{"formula": "Cs2MoOF5", "sg": "I4mm, #107", "xc": "optB88-vdW", "volume of the unit cell (Z = 2) [Å³]": 358.5, "volume per atom [Å³]": 19.92}
{"formula": "KLiO", "sg": "P4/nmm, #129", "xc": "HSE06+D3", "volume of the unit cell [Å³]": 71.52, "number of atoms in the cell": 6}
{"formula": "Cs3ErSc2Te6", "sg": "C2/m, #12", "xc": "r2SCAN+rVV10", "volume of the unit cell [Å³]": 871.9, "number of formula units Z": 2}
{"formula": "Sb3GaSe2S2Te2", "sg": "Cm, #8", "xc": "PET-OMAD-S+D3(BJ) (machine-learned potential)", "volume of the unit cell [Å³]": 499.7, "number of atoms in the cell": 20}
{"formula": "VPt2Al4", "sg": "R-3m, #166", "xc": "SevenNet-l3i5 (machine-learned potential)", "remark": "not the ground state", "volume of the unit cell (hexagonal axes) [Å³]": 325.4, "number of formula units Z": 3}
{"formula": "Mg2LaPt2", "sg": "I4/mmm, #139", "xc": "HSE", "volume of the unit cell [Å³]": 211.7, "number of atoms in the cell": 10}
{"formula": "Pb3ZrTi2O9", "sg": "Cmmm, #65", "xc": "MACE-MPA-0 (machine-learned potential)", "volume of the unit cell [Å³]": 402.8, "number of atoms in the cell": 30}
{"formula": "CuMo6S8", "sg": "P1, #1", "xc": "r²SCAN", "volume of the unit cell [Å³]": 268.5, "number of formula units Z": 1}
{"formula": "HfRhPdSn", "sg": "F-43m, #216", "xc": "PET-OMAD-S (machine-learned potential)", "volume of the unit cell [Å³]": 270.5, "number of formula units Z": 4}
{"formula": "HfNi6Ge", "sg": "P-6m2, #187", "xc": "SCAN+rVV10", "volume of the unit cell [Å³]": 92.48, "number of atoms in the cell": 8}
{"formula": "K2GdF6", "sg": "P-62m", "xc": "r²SCAN", "volume of the unit cell [Å³]": 137.2, "number of formula units Z": 1}
{"formula": "SiZrO4", "sg": "Pmmn, #59", "xc": "LDA", "volume of the unit cell (Z = 2) [Å³]": 118.0}
{"formula": "Ca3SiO", "sg": "Imma, #74", "xc": "GGA-PBEsol", "volume of the unit cell (20 atoms) [Å³]": 406.7}
{"formula": "PbCl4", "sg": "I-42m, #121", "xc": "PBEsol+D3(BJ)", "volume of the unit cell (Z = 2) [Å³]": 278.8}
{"formula": "rocksalt RbI", "xc": "r2SCAN+rVV10", "volume of the unit cell [Å³]": 391.8, "number of atoms in the cell": 8}
{"formula": "Fe2GeO4", "sg": "Fd-3m, #227", "xc": "SevenNet-l3i5 (machine-learned potential)", "volume of the unit cell (56 atoms) [Å³]": 621.1}